DFT results

tetragonal MnFe₂Co₃ intermetallic (P4/mmm, no. 123) was studied in PBEsol+DMFT at 600 K with a fixed double counting, where its proportion of states on the magnetic ions at the poorer edge of the DMFT band gap, defined as 0 if the gap is absent or set by a broad band equals 0.00 %. Within r²SCAN+DMFT at 600 K, tetragonal barium niobium oxide (Ba₃Nb₅O₁₅) (P4/mbm, no. 127) is found to have a proportion of states on the magnetic ions at the poorer edge of the DMFT band gap, defined as 0 if the gap is absent or set by a broad band of 0.00 %. Within r²SCAN+DMFT at 600 K with a fixed double counting, hexagonal WFe₂ intermetallic (P6₃/mmc, no. 194) is found to have a proportion of states on the magnetic ions at the poorer edge of the DMFT band gap, defined as 0 if the gap is absent or set by a broad band of 0.00 %. monoclinic calcium titanium vanadium nitride (CaTi₂VN₄) (P2/c, no. 13) (double counting: following, kelvin: 600) was studied in PBEsol+DMFT at 600 K, where its proportion of states on the magnetic ions at the poorer edge of the DMFT band gap, defined as 0 if the gap is absent or set by a broad band equals 0.00 %. Within PBEsol+DMFT at 600 K with a fixed double counting, Fe9ZnGe2 (I4/mmm) is found to have a proportion of states on the magnetic ions at the poorer edge of the DMFT band gap, defined as 0 if the gap is absent or set by a broad band of 0.00 % and a DMFT average long-lived local moment per Fe atom of 1.61 μ_B. Within PBEsol+DMFT at 600 K with a fixed double counting, PrMn4Al8 (I4/mmm) (remark: 4f levels left out; 4f moments left out) is found to have a proportion of states on the magnetic ions at the poorer edge of the DMFT band gap, defined as 0 if the gap is absent or set by a broad band of 0.00 % and a DMFT average long-lived local moment per Mn atom of 2.16 μ_B. tetragonal ThMnSiH (P4/nmm, no. 129) (double counting: fixed, bands: pbesol, kelvin: 600) was studied in PBEsol+DMFT at 600 K with a fixed double counting, where its proportion of states on the magnetic ions at the poorer edge of the DMFT band gap, defined as 0 if the gap is absent or set by a broad band equals 0.00 %. orthorhombic titanium silicide (Ti₅Si₄) (Pnma, no. 62) was studied in PBEsol+DMFT at 600 K with a fixed double counting, where its proportion of states on the magnetic ions at the poorer edge of the DMFT band gap, defined as 0 if the gap is absent or set by a broad band equals 0.00 %. hexagonal PdTe (double counting: fixed, bands: pbesol, kelvin: 600) was studied in PBEsol+DMFT at 600 K with a fixed double counting, where its proportion of states on the magnetic ions at the poorer edge of the DMFT band gap, defined as 0 if the gap is absent or set by a broad band equals 0.00 %. tetragonal chromium niobium oxide (CrNb₆O₄) (I4mm, no. 107) (j: 0.85, double counting: following, bands: pbesol, kelvin: 600) was studied in PBEsol+DMFT at 600 K with J = 0.85 eV, where its proportion of states on the magnetic ions at the poorer edge of the DMFT band gap, defined as 0 if the gap is absent or set by a broad band equals 0.00 %.